Computed values

Na2Cu(SO4)2·6H2O in P2_1/c, #14 | r²SCAN | energy separation to the next valence band of the same spin 0.00 eV | depth of the opposite-spin valence-band top below the VBM 0.65 eV
Mn3FeCr2(PO4)6 in P1 | r2SCAN+U | energy separation to the next valence band of the same spin 0.01 eV